Calculations on TiMo in Fd$\bar{3}$m, #227 with DFT-PBEsol yield an electron-phonon interaction constant lambda of 1.038 and an electron MFP at 300 K of 1.979 nm.

With DFT-PBEsol, we obtain for B33 HfNi in Cmcm, #63 an electron-phonon interaction constant lambda of 0.379 and an electron MFP at 300 K of 5.789 nm.

With DFT (r2SCAN), we obtain for LuNi in Pm$\bar{3}$m, #221 an electron-phonon interaction constant lambda of 0.253 and an electron MFP at 300 K of 10.55 nm.